First-principles data

Q: What does DFT (PBEsol) give for HfYGe (#129)?
A: The resistivity–mean free path product in the basal plane is 13.88 10⁻¹⁶ Ω m², the ρ<sub>0λ</sub> along c is 41.16 10⁻¹⁶ Ω m², the Poisson's ratio (Voigt–Reuss–Hill average) is 0.280, the aggregate compressional wave velocity V<sub>P</sub> is 4.278 km/s, the S-wave velocity of the polycrystalline material is 2.365 km/s and the elastic-constant Debye temperature T<sub>D</sub> is 279.5 K.

Task: estimate the DFT (r2SCAN) result for InAuPtBa (#160).
Answer: resistivity–mean free path product in the basal plane 12.34 10⁻¹⁶ Ω m² and ρ<sub>0λ</sub> along c 42.68 10⁻¹⁶ Ω m²

Q: What does DFT (PBEsol) give for InCu<sub>2</sub>Co (#123)?
A: The resistivity–mean free path product in the basal plane is 13.09 10⁻¹⁶ Ω m², the ρ<sub>0λ</sub> along c is 26.18 10⁻¹⁶ Ω m², the Poisson's ratio (Voigt–Reuss–Hill average) is 0.312, the aggregate compressional wave velocity V<sub>P</sub> is 5.081 km/s, the S-wave velocity of the polycrystalline material is 2.656 km/s and the elastic-constant Debye temperature T<sub>D</sub> is 376.1 K.

Q: What does SG4 give for IrW (#123)?
A: The resistivity–mean free path product in the basal plane is 7.501 10⁻¹⁶ Ω m² and the ρ<sub>0λ</sub> along c is 9.997 10⁻¹⁶ Ω m².